## orthorhombic perovskite SrNbO3(100) on a tetragonal InGaSb2(100) [zincblende (110)] substrate
r²SCAN+rVV10 results
remark: this method failed a lab check: work of separation
work of separation: 1.39 J m-2

## hexagonal InGaO3(11-20) on a cubic AlAs(110) substrate
r²SCAN+rVV10 results
work of separation: 1.74 J m-2
shortest interatomic distance across the interface: 1.71 Å
interfacial dipole shift: -1.32 eV

## face-centered cubic Al(110) on a cubic CsHgF3(110) substrate
r²SCAN+rVV10 results
remark: this method failed a lab check: work of separation
work of separation: 2.20 J m-2

## α-Ti3AlC2(0001) on a t-ZrO2(001) substrate
r²SCAN+rVV10 results
remark: this method failed a lab check: work of separation
work of separation: 3.28 J m-2